Computed values

Formula & Space group & Functional & Net magnetic moment [μB/formula unit] \\
\hline
intermetallic MnPtCoAl & F-43m & HSE06 & 5.24 \\